- tetragonal WTi3C4 (No. 139): PET-MAD-S 1.6 (machine-learned potential) cell volume (16 atoms) 162.8 Å³
- rhombohedral MgZnSSe (No. 160): DFT-PBEsol cell volume (hexagonal axes) 539.5 Å³, number of atoms in the cell 24
- orthorhombic Al5P3Se3 (No. 25): DFT-PBEsol cell volume 244.6 Å³, number of atoms in the cell 11, volume per atom 22.24 Å³
- orthorhombic PtCo2PdNi4 (No. 47): DFT-PBEsol cell volume (8 atoms) 92.91 Å³, volume per atom 11.61 Å³
- Cu2TiGa (Fm-3m): r²SCANh cell volume (Z = 4) 211.4 Å³
- Li2CrMoO4 (Imma): r²SCAN+U cell volume (32 atoms) 304.0 Å³, volume per atom 9.500 Å³
- orthorhombic sulfuric anhydride (No. 40): r²SCAN+D3(BJ) cell volume (Z = 4) 199.8 Å³
- hexagonal Fe2WN3 (No. 187): DFT-r2SCAN cell volume (6 atoms) 57.96 Å³
- La2GeSb (Cmcm): r²SCAN+rVV10 cell volume (Z = 4) 498.2 Å³, volume per atom 31.14 Å³
- tetragonal LaTiN2 (No. 129): DFT-PBEsol cell volume (Z = 2) 111.9 Å³, volume per atom 13.99 Å³
- CsHgInBr6 (P312): PET-OMat-S+D3(BJ) (machine-learned potential) cell volume 352.9 Å³, number of atoms in the cell 9
- Na3Li5Te4 (P-43m): PET-OMat-S (machine-learned potential) cell volume 323.5 Å³, number of formula units Z 1